Simulation summary

Ti2Ge [Pnma] was studied in r2SCAN (remark: the magnetic order is undecided), where its largest atomic moment equals 0.67 μB, its magnetisation equals 0.00 T, its size of the spin polarisation at Fermi level equals 0.00 % and its lead of parallel spins over the best other order equals -3 meV per magnetic atom.